Crystal & Symmetry & Theory & m$_{e}$* [m_0] \\
\hline
KRuIO6 & P312 & r2SCAN meta-GGA & 20.00 \\